DFT results

Compound; Space group; System; Theory; Result
Eu₂BN₂Br; R3̄m; at 600 K; r2SCAN; "median free path ℓ of the phonons that carry heat 8.7 nm; v_median of heat-carrying phonons 1.8 km s⁻¹; median relaxation time τ of the heat carriers 4.5 ps"
RhPS; P213; at 600 K; r2SCAN; "median free path ℓ of the phonons that carry heat 87 nm; v_median of heat-carrying phonons 3.9 km s⁻¹; median relaxation time τ of the heat carriers 17 ps"
AgCoInF₆; P3̄1c; at 300 K; r²SCAN+U; "median free path ℓ of the phonons that carry heat 6.7 nm; v_median of heat-carrying phonons 1.5 km s⁻¹; median relaxation time τ of the heat carriers 3.9 ps"
Na₂Ni(SeO₄)₂·2H₂O; P1̄; at 300 K; r²SCAN+U; "median free path ℓ of the phonons that carry heat 13 nm; v_median of heat-carrying phonons 2.7 km s⁻¹"
AgCuIn₂Te₂Se₂; C2; at 300 K; r²SCAN+rVV10; "median free path ℓ of the phonons that carry heat 72 nm; v_median of heat-carrying phonons 1.7 km s⁻¹; median relaxation time τ of the heat carriers 42 ps"
SrGeS2; Pm; at 600 K; r2SCAN; "median free path ℓ of the phonons that carry heat 7.5 nm; v_median of heat-carrying phonons 2.5 km s⁻¹; median relaxation time τ of the heat carriers 2.7 ps"
chalcopyrite silver aluminum selenide; -; at 300 K; r2SCAN; "median free path ℓ of the phonons that carry heat 9.5 nm; v_median of heat-carrying phonons 1.4 km s⁻¹; median relaxation time τ of the heat carriers 6.1 ps"
Ba₂Sn₃O₈; C2/m; at 600 K; r2SCAN; "median free path ℓ of the phonons that carry heat 28 nm; v_median of heat-carrying phonons 2.6 km s⁻¹; median relaxation time τ of the heat carriers 9.3 ps"